[vdW-DF2] H4NI [P4/nmm]: conventional cell volume = 176.1 Å³, number of formula units Z = 2